Simulation summary

According to r²SCAN+U and HSE06, rhombohedral LiLa₂FeO₆ (#148) has a low-frequency dielectric constant of 27.7. According to r²SCAN with HSE06 band edges, Luᵢ in monoclinic LuNbO₄ (#13) (at the chemical potential limit most favorable to the defect) has a midgap formation energy of 1.81 eV. At the DFT (r2SCAN) level, InCuSSe (C2/m) shows a density ρ of 5.517 g/cm³, an average nearest-neighbor distance of 2.379 Å, a lattice parameter a of 12.67 Å, a b of 3.947 Å, a c of 7.052 Å and a β angle of the conventional unit cell of 99.04 °. According to r²SCAN+rVV10, YbGa2Se4 (Cccm) has an opaque-surface solar absorptance α_sol of 77 %, a daylight transmission at 10 nm thickness of 78 %, a width of the photon-energy range with hyperbolic dispersion of 0.00 eV and a mean imaginary part of the interband dielectric function from 800 to 2500 nm of 2.8. At the DFT (r2SCAN) level, Ti2WRu (P4/mmm) shows an interband ε_2 at 0.5 eV of 45, an interband ε_2 at 0.75 eV of 43, an interband ε_2 at 1 eV of 20, an interband ε_2 at 1.25 eV of 18, an interband ε_2 at 1.5 eV of 21 and an interband ε_2 at 2 eV of 23. At the PBEsol+DMFT level, neutral V(Mg) in tetragonal MgRh₂NiN (#123) (supercell size: 30 atoms) shows a highest long-lived on-site d-electron moment in the paramagnetic (PM) phase of 0.169 Bohr magnetons and a maximum short-time (τ = 0) d-shell moment of 1.236 Bohr magnetons. At the DFT (r2SCAN) level, cubic ScCoPtAl (#216) shows an ε_1 at 633 nm of 3.0 and an imaginary part of the dielectric constant at a wavelength of 633 nm of 17. At the DFT (r2SCAN) level, tetragonal TaAu₃Zn₂ (#123) shows a tantalum electric field gradient (V_zz) of 17.3 ×10²¹ V/m², an asymmetry parameter of the electric field gradient at Ta of 0.00, a magnitude of the Ta quadrupole coupling constant of 1326 MHz, a highest NQR transition frequency for Ta of 284 MHz, a zinc electric field gradient (V_zz) of -0.57 ×10²¹ V/m² and an asymmetry parameter of the electric field gradient at Zn of 0.00.